Calculated properties

Calculations on Ca10(AsO4)6S (space group P-3) with r2SCAN meta-GGA yield a linear pressure coefficient of Eg of 57.7 meV/GPa, a calculated dE_g/d ln V of -4.78 eV, a calculated rate of change of the minimum vertical gap with the natural logarithm of volume of -4.83 eV and a bulk modulus (K) of 82.9 GPa.
Calculations on Na₆ZnF₈ (space group Fm3̄m) with r2SCAN meta-GGA yield a linear pressure coefficient of Eg of 72.2 meV/GPa, a calculated dE_g/d ln V of -3.48 eV, a calculated rate of change of the minimum vertical gap with the natural logarithm of volume of -3.49 eV and a bulk modulus (K) of 48.3 GPa.
With r2SCAN meta-GGA, we obtain for Ag2ScInS4 (space group I-4) a linear pressure coefficient of Eg of 29.2 meV/GPa, a calculated dE_g/d ln V of -1.73 eV, a calculated rate of change of the minimum vertical gap with the natural logarithm of volume of -1.61 eV and a bulk modulus (K) of 59.2 GPa.
Calculations on barium hydride nitride (space group R3̄m) with r2SCAN meta-GGA yield a linear pressure coefficient of Eg of -68.6 meV/GPa, a calculated dE_g/d ln V of 2.40 eV, a calculated rate of change of the minimum vertical gap with the natural logarithm of volume of 1.39 eV and a bulk modulus (K) of 35.0 GPa.
Calculations on TlBS2 (space group R-3m) with r2SCAN meta-GGA yield a linear pressure coefficient of Eg of -36.9 meV/GPa, a calculated dE_g/d ln V of 0.79 eV, a calculated rate of change of the minimum vertical gap with the natural logarithm of volume of 0.30 eV and a bulk modulus (K) of 21.5 GPa.
Calculations on Ag₂HgSiTeS₃ (space group Cm) with r²SCAN+rVV10 yield a linear pressure coefficient of Eg of 39.9 meV/GPa, a calculated dE_g/d ln V of -1.99 eV, a calculated rate of change of the minimum vertical gap with the natural logarithm of volume of -1.31 eV and a bulk modulus (K) of 50.0 GPa.
With r²SCAN+rVV10, we obtain for SnGeOF2 (space group C2/m) a linear pressure coefficient of Eg of -70.5 meV/GPa, a calculated dE_g/d ln V of 1.37 eV, a calculated rate of change of the minimum vertical gap with the natural logarithm of volume of 1.88 eV and a bulk modulus (K) of 19.4 GPa.
Calculations on graţianite (Bi₂MnS₄) with r2SCAN meta-GGA yield a linear pressure coefficient of Eg of -64.0 meV/GPa, a calculated dE_g/d ln V of 2.01 eV, a d ln μ/d ln V of the magnetic moment μ of 0.07 and a bulk modulus (K) of 31.4 GPa.
Calculations on SrTiO3 (space group R-3c) with r2SCAN meta-GGA yield a linear pressure coefficient of Eg of 19.1 meV/GPa, a calculated dE_g/d ln V of -3.56 eV, a calculated rate of change of the minimum vertical gap with the natural logarithm of volume of -3.56 eV and a bulk modulus (K) of 187 GPa. Experimentally, SrTiO3 (cubic perovskite, Pm-3m) has a bulk modulus of 173.3 GPa.
Calculations on CsK₂Fe₃(P₂O₇)₂Cl (space group P1̄) with r²SCAN+U yield a linear pressure coefficient of Eg of -42.7 meV/GPa, a calculated dE_g/d ln V of 1.93 eV, a calculated rate of change of the minimum vertical gap with the natural logarithm of volume of 1.94 eV, a d ln μ/d ln V of the magnetic moment μ of 0.01 and a bulk modulus (K) of 45.1 GPa.
Calculations on Sr₂GaNbO₆ (space group I4/m) with r2SCAN meta-GGA yield a linear pressure coefficient of Eg of 18.8 meV/GPa, a calculated dE_g/d ln V of -3.33 eV, a calculated rate of change of the minimum vertical gap with the natural logarithm of volume of -3.33 eV and a bulk modulus (K) of 177 GPa.
Calculations on BaSn₅Te₆ (space group C2/m) with r²SCAN+rVV10 yield a linear pressure coefficient of Eg of -63.6 meV/GPa, a calculated dE_g/d ln V of 2.60 eV, a calculated rate of change of the minimum vertical gap with the natural logarithm of volume of 2.60 eV and a bulk modulus (K) of 40.9 GPa.
Calculations on HfP₂Se₆ (space group R3) with r²SCAN+rVV10 yield a linear pressure coefficient of Eg of -188 meV/GPa, a calculated dE_g/d ln V of 3.13 eV, a calculated rate of change of the minimum vertical gap with the natural logarithm of volume of 3.68 eV and a bulk modulus (K) of 16.7 GPa.
With r2SCAN meta-GGA, we obtain for CsTm₂Cu₃Se₅ (space group Cmcm) (remark: 4f levels left out) a linear pressure coefficient of Eg of -41.7 meV/GPa, a calculated dE_g/d ln V of 2.17 eV, a calculated rate of change of the minimum vertical gap with the natural logarithm of volume of 0.21 eV and a bulk modulus (K) of 51.9 GPa.
Calculations on ordered Mg₀.₂Cd₀.₈S (space group I4̄) with r²SCAN+rVV10 yield a linear pressure coefficient of Eg of 44.3 meV/GPa, a calculated dE_g/d ln V of -2.77 eV, a calculated rate of change of the minimum vertical gap with the natural logarithm of volume of -2.77 eV and a bulk modulus (K) of 62.6 GPa.
With r²SCAN+rVV10, we obtain for BaV₂F₁₂ (space group C2) a linear pressure coefficient of Eg of -8.8 meV/GPa, a calculated dE_g/d ln V of 0.19 eV, a calculated rate of change of the minimum vertical gap with the natural logarithm of volume of 0.19 eV and a bulk modulus (K) of 22.1 GPa.
With r2SCAN meta-GGA, we obtain for Ca₂AgIrO₆ (space group P1) a linear pressure coefficient of Eg of 13.0 meV/GPa, a calculated dE_g/d ln V of -1.16 eV, a calculated rate of change of the minimum vertical gap with the natural logarithm of volume of -1.48 eV, a d ln μ/d ln V of the magnetic moment μ of 0.32 and a bulk modulus (K) of 89.4 GPa.
Calculations on copper chromium thiophosphate (space group P2₁/c) with r²SCAN+rVV10 yield a linear pressure coefficient of Eg of 34.0 meV/GPa, a calculated dE_g/d ln V of -1.01 eV, a calculated rate of change of the minimum vertical gap with the natural logarithm of volume of -0.88 eV, a d ln μ/d ln V of the magnetic moment μ of 0.17 and a bulk modulus (K) of 29.8 GPa.
With r²SCAN+rVV10, we obtain for Sr₂BiAlTe₅ (space group Cmc2₁) a linear pressure coefficient of Eg of -10.8 meV/GPa, a calculated dE_g/d ln V of 0.38 eV, a calculated rate of change of the minimum vertical gap with the natural logarithm of volume of 0.74 eV and a bulk modulus (K) of 35.4 GPa.
With r2SCAN meta-GGA, we obtain for RuO(PO₄) (space group C2/c) a linear pressure coefficient of Eg of -25.3 meV/GPa, a calculated dE_g/d ln V of 1.49 eV, a calculated rate of change of the minimum vertical gap with the natural logarithm of volume of 1.49 eV, a d ln μ/d ln V of the magnetic moment μ of -0.03 and a bulk modulus (K) of 58.8 GPa.
With r2SCAN meta-GGA, we obtain for rhombohedral zinc chloroborate boracite a linear pressure coefficient of Eg of 62.9 meV/GPa, a calculated dE_g/d ln V of -9.48 eV, a calculated rate of change of the minimum vertical gap with the natural logarithm of volume of -9.48 eV and a bulk modulus (K) of 151 GPa.
Calculations on Ta2Ni3S8 (space group Pbam) with r2SCAN meta-GGA yield a linear pressure coefficient of Eg of -23.3 meV/GPa, a calculated dE_g/d ln V of 0.74 eV, a calculated rate of change of the minimum vertical gap with the natural logarithm of volume of 1.59 eV and a bulk modulus (K) of 31.8 GPa.
Calculations on BaIn₂As₂O₇ (space group R32) with r2SCAN meta-GGA yield a linear pressure coefficient of Eg of 70.2 meV/GPa, a calculated dE_g/d ln V of -3.72 eV, a calculated rate of change of the minimum vertical gap with the natural logarithm of volume of -3.74 eV and a bulk modulus (K) of 53.1 GPa.
With r²SCAN+rVV10, we obtain for TlBiO₂ (space group C2/c) a linear pressure coefficient of Eg of -231 meV/GPa, a calculated dE_g/d ln V of 4.81 eV, a calculated rate of change of the minimum vertical gap with the natural logarithm of volume of 5.08 eV and a bulk modulus (K) of 20.8 GPa.
With r2SCAN meta-GGA, we obtain for Ca₅P₄ (space group Cmce) a linear pressure coefficient of Eg of -32.4 meV/GPa, a calculated dE_g/d ln V of 1.80 eV, a calculated rate of change of the minimum vertical gap with the natural logarithm of volume of 1.36 eV and a bulk modulus (K) of 55.4 GPa.
Calculations on MgVO₃ (space group Cmcm) with r²SCAN+U yield a linear pressure coefficient of Eg of 4.1 meV/GPa, a calculated dE_g/d ln V of -0.49 eV, a calculated rate of change of the minimum vertical gap with the natural logarithm of volume of -0.40 eV, a d ln μ/d ln V of the magnetic moment μ of 0.27 and a bulk modulus (K) of 120 GPa.
With r²SCAN+rVV10, we obtain for LiReO₂F₄ (space group P4̄2₁m) a linear pressure coefficient of Eg of -6.2 meV/GPa, a calculated dE_g/d ln V of 0.21 eV, a calculated rate of change of the minimum vertical gap with the natural logarithm of volume of 0.22 eV and a bulk modulus (K) of 32.9 GPa.
With r²SCAN+U, we obtain for V₃O₅F₃ (space group Cc) a linear pressure coefficient of Eg of -10.9 meV/GPa, a calculated dE_g/d ln V of 0.68 eV, a calculated rate of change of the minimum vertical gap with the natural logarithm of volume of 0.19 eV, a d ln μ/d ln V of the magnetic moment μ of -0.23 and a bulk modulus (K) of 62.4 GPa.
With r2SCAN meta-GGA, we obtain for Sr₂Zn₂O₂SeS (space group P3m1) a linear pressure coefficient of Eg of 58.8 meV/GPa, a calculated dE_g/d ln V of -3.84 eV, a calculated rate of change of the minimum vertical gap with the natural logarithm of volume of -3.84 eV and a bulk modulus (K) of 65.3 GPa.
With r²SCAN+U, we obtain for CoSbO₄ (space group Cmmm) a linear pressure coefficient of Eg of 17.9 meV/GPa, a calculated dE_g/d ln V of -4.24 eV, a calculated rate of change of the minimum vertical gap with the natural logarithm of volume of -4.24 eV and a bulk modulus (K) of 237 GPa.
With r2SCAN meta-GGA, we obtain for RhPS (space group Pca21) a linear pressure coefficient of Eg of 22.2 meV/GPa, a calculated dE_g/d ln V of -3.78 eV, a calculated rate of change of the minimum vertical gap with the natural logarithm of volume of -2.71 eV and a bulk modulus (K) of 170 GPa.
With r²SCAN+U, we obtain for Cs₄Ni₃F₁₀ (space group Cmce) a linear pressure coefficient of Eg of 15.6 meV/GPa, a calculated dE_g/d ln V of -0.62 eV, a calculated rate of change of the minimum vertical gap with the natural logarithm of volume of -0.71 eV, a d ln μ/d ln V of the magnetic moment μ of 0.00 and a bulk modulus (K) of 39.6 GPa.